We ran MS-PBEl on cubic V₆SnPb (#200) (on the lattice of V6AlSn) (remark: doubtful: the cells may be in different spin or electronic states, so their differences needn't come from the stated change) and found that its D(E) averaged from about 0.2 eV below to about 0.2 eV above E_F is 1.350 states/eV per atom.
We ran DFT (PBEsol) on tetragonal ordered Hf₀.₅Zr₀.₅Zn (#123) and found that its D(E) averaged from about 0.2 eV below to about 0.2 eV above E_F is 0.260 states/eV per atom, its average electron speed at the Fermi level is 3.240 10⁵ m/s, its G_H is 53.04 GPa, its Hill Young's modulus E_H is 139.1 GPa, its orientation-averaged ρλ product is 52.57 10⁻¹⁶ Ω m² and its basal-plane ρλ is 52.65 10⁻¹⁶ Ω m².
When tetragonal Au₂ZnSiO₄ (#82) (on the lattice of Ag2ZnSiO4) is calculated with MGGAC, the D(E) averaged from about 0.2 eV below to about 0.2 eV above E_F is 0.374 states/eV per atom.
We ran vdW-DF-cx on rhombohedral Sr₂IrGa (#160) and found that its D(E) averaged from about 0.2 eV below to about 0.2 eV above E_F is 0.651 states/eV per atom.
We ran DFT (PBEsol) on CaIr2SiPb (I4mm) (on the lattice of CaIr2SiGe) and found that its D(E) averaged from about 0.2 eV below to about 0.2 eV above E_F is 0.270 states/eV per atom.
We ran LAK on orthorhombic ZrTaW (#74) and found that its D(E) averaged from about 0.2 eV below to about 0.2 eV above E_F is 1.229 states/eV per atom.
When orthorhombic Ca₂CuO₃ (#71) is calculated with DFT (PBEsol), the D(E) averaged from about 0.2 eV below to about 0.2 eV above E_F is 0.116 states/eV per atom.
We ran optB86b-vdW on hexagonal BaRh (#194) and found that its D(E) averaged from about 0.2 eV below to about 0.2 eV above E_F is 0.612 states/eV per atom and its average electron speed at the Fermi level is 5.265 10⁵ m/s.
When Mo2WN (P63/mmc) is calculated with AM05, the D(E) averaged from about 0.2 eV below to about 0.2 eV above E_F is 0.681 states/eV per atom.
When ZrTi2Se6 (P-31m) is calculated with rev-vdW-DF2, the D(E) averaged from about 0.2 eV below to about 0.2 eV above E_F is 0.274 states/eV per atom.
We ran HSE06 hybrid DFT on orthorhombic Mo₂SiC (#44) and found that its D(E) averaged from about 0.2 eV below to about 0.2 eV above E_F is 0.426 states/eV per atom and its average electron speed at the Fermi level is 4.858 10⁵ m/s.
We ran rev-vdW-DF2 on trigonal TaPdTe₃S (#156) and found that its D(E) averaged from about 0.2 eV below to about 0.2 eV above E_F is 0.593 states/eV per atom.
We ran HSE06 hybrid DFT on a (1 1 0)-oriented tetragonal Y₂HfP₃ surface (#139) (13.6 Å film) and found that its D(E) averaged from about 0.2 eV below to about 0.2 eV above E_F is 0.229 states/eV per atom.
We ran DFT (PBEsol) on monoclinic Zr₂PtNi (#11) and found that its D(E) averaged from about 0.2 eV below to about 0.2 eV above E_F is 0.608 states/eV per atom.
When a (0 1 0)-oriented orthorhombic WRuCu₂Al₆ surface (#38) (4.3 Å film) is calculated with DFT (PBEsol) (remark: doubtful), the D(E) averaged from about 0.2 eV below to about 0.2 eV above E_F is 0.492 states/eV per atom.
We ran r2SCAN meta-GGA on W3Al (P4/mmm) (on the lattice of Nb3Al) and found that its D(E) averaged from about 0.2 eV below to about 0.2 eV above E_F is 0.811 states/eV per atom and its average electron speed at the Fermi level is 3.494 10⁵ m/s.
When cubic Ti₂MoAl (#225) is calculated with HSE06 hybrid DFT, the D(E) averaged from about 0.2 eV below to about 0.2 eV above E_F is 0.489 states/eV per atom and the average electron speed at the Fermi level is 4.277 10⁵ m/s.
We ran DFT-LDA on monoclinic Hf₂ZrSe₄Te₂ (#8) (at 2 GPa) and found that its D(E) averaged from about 0.2 eV below to about 0.2 eV above E_F is 0.200 states/eV per atom.
When the (110) surface of SrCa2Al (P4mm) (5.4 Å film) is calculated with rMS-RPBEl (remark: doubtful), the D(E) averaged from about 0.2 eV below to about 0.2 eV above E_F is 0.857 states/eV per atom.
We ran MS1 on tetragonal TaZnSi₂ (#123) and found that its D(E) averaged from about 0.2 eV below to about 0.2 eV above E_F is 0.628 states/eV per atom.
We ran WC on rhombohedral InGaPSb (#160) (+1.2% uniaxial strain along [0001]) and found that its D(E) averaged from about 0.2 eV below to about 0.2 eV above E_F is 0.082 states/eV per atom, its energy difference ΔE with respect to the unstrained lattice is 1.179 meV atom⁻¹ and its uniaxial stress (tension positive) is 1.117 GPa.
We ran SG4 on a (101̄0)-oriented hexagonal Sc₃Pt₂Ag₃ surface (#189) (6.3 Å film) (remark: doubtful) and found that its D(E) averaged from about 0.2 eV below to about 0.2 eV above E_F is 0.768 states/eV per atom.
We ran DFT-LDA on CTe2 (Cmce) (remark: doubtful: it relaxed to a cell whose proportions differ from the given one's by over 8%) and found that its D(E) averaged from about 0.2 eV below to about 0.2 eV above E_F is 0.125 states/eV per atom.
We ran DFT (PBEsol) on hexagonal LaFe₂Ga (#194) (remark: doubtful: two programs disagree under PBEsol) and found that its D(E) averaged from about 0.2 eV below to about 0.2 eV above E_F is 0.993 states/eV per atom, its spin polarization near the Fermi level is -0.56 % and its maximum site-projected spin moment is 1.197 Bohr magnetons.
When a (1 0 1)-oriented tetragonal MoRh₃Zn₂ surface (#123) (8.2 Å film) is calculated with r2SCAN+SOC, the D(E) averaged from about 0.2 eV below to about 0.2 eV above E_F is 0.717 states/eV per atom.
We ran PBEsol+SOC on cubic NpCo₂ (#227) and found that its D(E) averaged from about 0.2 eV below to about 0.2 eV above E_F is 2.388 states/eV per atom.
We ran r2SCAN meta-GGA on rhombohedral ordered ZnSe₀.₅Te₀.₅ (#166) and found that its D(E) averaged from about 0.2 eV below to about 0.2 eV above E_F is 0.277 states/eV per atom.
When orthorhombic SrPdCoAl₅ (#44) is calculated with vdW-DF2, the D(E) averaged from about 0.2 eV below to about 0.2 eV above E_F is 0.471 states/eV per atom.
When rhombohedral Zr₂Ti₂C₃N (#166) is calculated with OFR2, the D(E) averaged from about 0.2 eV below to about 0.2 eV above E_F is 0.239 states/eV per atom.
When NiAs-type NbS (at 7.5 GPa) is calculated with MS2, the D(E) averaged from about 0.2 eV below to about 0.2 eV above E_F is 0.647 states/eV per atom and the average electron speed at the Fermi level is 5.521 10⁵ m/s.
We ran r2SCAN meta-GGA on tetragonal PbHgTe₂ (#123) and found that its D(E) averaged from about 0.2 eV below to about 0.2 eV above E_F is 0.498 states/eV per atom.
We ran DFT (PBEsol) on tetragonal AuLiCu₂ (#123) and found that its D(E) averaged from about 0.2 eV below to about 0.2 eV above E_F is 0.283 states/eV per atom, its average electron speed at the Fermi level is 8.057 10⁵ m/s, its G_H is 45.95 GPa, its Hill Young's modulus E_H is 122.1 GPa, its elastic modulus C11 is 145.1 GPa and its elastic modulus C12 is 96.09 GPa.